Simulation summary

We ran r²SCAN+rVV10 on monoclinic intermetallic Ba₃Bi (#11) and found that its energy above the hull (EAH) is 90 meV/atom, its energy of cohesion is 2.99 eV per atom, its Fermi-level density of states is 0.32 per eV per atom, its band-structure Sommerfeld coefficient γ_band is 3.04 mJ/(mol K²), its theoretical density is 4.89 g/cm3 and its formation energy per atom including spin-orbit coupling is -0.672 eV per atom. In the lab, TaSi2 (P6222) shows a heat capacity of 65.34 J/(mol K) (298.15 K). We ran r²SCAN, quasi-harmonic to first order, at constant pressure, with the electrons' part, if any on orthorhombic TaSi₂ (tantalum silicide) (#70) and found that its heat capacity at constant pressure at 300 K (r2SCAN) is 66.0 J/(mol K). We ran PBEsol+DMFT on Zr6MnSn2 (P-62m) (at 4 GPa) and found that its coefficient of the T-linear term in the electronic heat capacity is 27.846 mJ/(mol K²). When hexagonal Ti₄InPN₂ (#187) is calculated with DFT (r2SCAN), the energy above the hull (EAH) is 60 meV/atom, the energy of cohesion is 5.66 eV per atom, the Fermi-level density of states is 0.41 per eV per atom, the band-structure Sommerfeld coefficient γ_band is 7.68 mJ/(mol K²) and the theoretical density is 5.72 g/cm3. When trigonal Co₂SiGe₂ (#164) is calculated with PBEsol+DMFT, the coefficient of the T-linear term in the electronic heat capacity is 6.705 mJ/(mol K²). We ran r²SCAN+rVV10 on Ba12Ga3O4 (Im-3) and found that its energy above the hull (EAH) is 23 meV/atom, its energy of cohesion is 3.83 eV per atom, its Fermi-level density of states is 0.44 per eV per atom, its band-structure Sommerfeld coefficient γ_band is 19.6 mJ/(mol K²) and its theoretical density is 5.03 g/cm3. When tetragonal intermetallic Ti₂Cu (#139) is calculated with DFT (r2SCAN), the energy above the hull (EAH) is 0.0 meV/atom, the energy of cohesion is 4.54 eV per atom, the Fermi-level density of states is 0.45 per eV per atom, the band-structure Sommerfeld coefficient γ_band is 3.15 mJ/(mol K²) and the theoretical density is 5.80 g/cm3. We ran DFT (r2SCAN) on hexagonal Zr₆RuSe₂ (zirconium ruthenium selenide) (#189) and found that its energy above the hull (EAH) is 64 meV/atom, its energy of cohesion is 5.86 eV per atom, its Fermi-level density of states is 0.69 per eV per atom, its band-structure Sommerfeld coefficient γ_band is 14.58 mJ/(mol K²) and its theoretical density is 7.47 g/cm3. We ran DFT (r2SCAN) on Ti6CN5 (C2/m) and found that its energy above the hull (EAH) is 0.0 meV/atom, its energy of cohesion is 6.78 eV per atom, its Fermi-level density of states is 0.34 per eV per atom, its band-structure Sommerfeld coefficient γ_band is 9.7 mJ/(mol K²) and its theoretical density is 5.33 g/cm3. We ran DFT (r2SCAN) on GdBiO3 (R-3) and found that its Cv(50 K) is 27.5 J/(mol K), its Cv(100 K) is 57.5 J/(mol K), its Cv(200 K) is 92.0 J/(mol K), its Cv(298 K) is 107.0 J/(mol K), its Cv(600 K) is 119.5 J/(mol K) and its Cv(1000 K) is 123.0 J/(mol K). When orthorhombic NbCo₂B₄ (niobium cobalt boride) (#71) is calculated with PBEsol+DMFT at 600 K with a fixed double counting, the magnetic-ion share of the DMFT DOS at the gap edge where that share is smaller (0 if gapless or if a wide band sets the gap) is 0.00 % and the electronic heat capacity coefficient by DMFT is 6.02 mJ/(mol K²). When tetragonal Sr₂LaMn₂O₇ (strontium lanthanum manganese oxide) (#107) is calculated with r²SCAN+U, the energy above the hull (EAH) is 21 meV/atom, the Fermi-level density of states is 0.08 per eV per atom, the band-structure Sommerfeld coefficient γ_band is 2.2 mJ/(mol K²) and the theoretical density is 5.92 g/cm3. When SrLaPd2In4 (Amm2) is calculated with DFT (r2SCAN), the energy above the hull (EAH) is 10 meV/atom, the energy of cohesion is 3.67 eV per atom, the Fermi-level density of states is 0.50 per eV per atom, the band-structure Sommerfeld coefficient γ_band is 9.52 mJ/(mol K²) and the theoretical density is 7.71 g/cm3. We ran DFT (PBEsol) on BaAgSb (P-6m2) and found that its lowest zone-centre optic mode frequency (negative when imaginary) is 64.90 cm-1, its average linear CTE at 300 K is 15.13 ppm/K, its CTE perpendicular to c at 300 K is 11.82 ppm/K, its linear expansion coefficient α∥c at 300 K is 21.76 ppm/K, its Grüneisen coefficient at a temperature of 300 K is 1.500 and its Cp (300 K) is 75.21 J/(mol K). We ran DFT (r2SCAN) on tetragonal HoBi₂O₄Br (#123) and found that its Cv(50 K) is 52.8 J/(mol K), its Cv(100 K) is 96.8 J/(mol K), its Cv(200 K) is 147.2 J/(mol K), its Cv(298 K) is 170.4 J/(mol K), its Cv(600 K) is 191.2 J/(mol K) and its Cv(1000 K) is 196.8 J/(mol K). When cubic intermetallic ScMgAuZn (#216) is calculated with DFT (r2SCAN), the energy above the hull (EAH) is 0.0 meV/atom, the energy of cohesion is 3.23 eV per atom, the Fermi-level density of states is 0.52 per eV per atom, the band-structure Sommerfeld coefficient γ_band is 4.88 mJ/(mol K²), the theoretical density is 7.70 g/cm3 and the formation energy per atom including spin-orbit coupling is -0.587 eV per atom. We ran PBEsol+DMFT on tetragonal intermetallic VCr₈ (#139) and found that its coefficient of the T-linear term in the electronic heat capacity is 15.012 mJ/(mol K²). We ran DFT (r2SCAN) on monoclinic Zr₂Mn₄Al₃C₃ (zirconium manganese aluminum carbide) (#15) and found that its energy above the hull (EAH) is 59 meV/atom, its energy of cohesion is 5.28 eV per atom, its Fermi-level density of states is 0.35 per eV per atom, its band-structure Sommerfeld coefficient γ_band is 10.0 mJ/(mol K²) and its theoretical density is 5.66 g/cm3. We ran DFT (r2SCAN) on SrMnGa3 (Pm-3m) and found that its energy above the hull (EAH) is 103 meV/atom, its energy of cohesion is 3.06 eV per atom, its Fermi-level density of states is 0.07 per eV per atom, its band-structure Sommerfeld coefficient γ_band is 0.75 mJ/(mol K²) and its theoretical density is 5.52 g/cm3. When monoclinic intermetallic Mg₂Rh₃Ga₂ (#12) is calculated with DFT (r2SCAN), the energy above the hull (EAH) is 108 meV/atom, the energy of cohesion is 4.21 eV per atom, the Fermi-level density of states is 0.41 per eV per atom, the band-structure Sommerfeld coefficient γ_band is 6.79 mJ/(mol K²) and the theoretical density is 7.66 g/cm3. When orthorhombic NaMnF₃ (sodium manganese fluoride) (#62) is calculated with r²SCAN+U, the vibrational entropy at 50 K is 11.5 J/(mol K), the vibrational entropy at 100 K is 40.5 J/(mol K), the vibrational entropy at 200 K is 96.5 J/(mol K), the vibrational entropy at 298 K is 138.5 J/(mol K), the vibrational entropy at 600 K is 220.5 J/(mol K) and the vibrational entropy at 1000 K is 283.0 J/(mol K). When hexagonal TiO (titanium oxide) (#189) is calculated with PBEsol+DMFT, the coefficient of the T-linear term in the electronic heat capacity is 0.534 mJ/(mol K²). When orthorhombic Sc₂InN₃ (scandium indium nitride) (#47) is calculated with DFT (r2SCAN), the lowest zone-centre optic mode frequency (negative when imaginary) is 108.2 cm-1, the average linear CTE at 300 K is 8.448 ppm/K, the Grüneisen coefficient at a temperature of 300 K is 1.871, the Cp (300 K) is 119.70 J/(mol K) and the S(298.15 K) is 112.14 J/(mol K). We ran PBEsol+DMFT on D019 WCo₃ and found that its coefficient of the T-linear term in the electronic heat capacity is 17.996 mJ/(mol K²).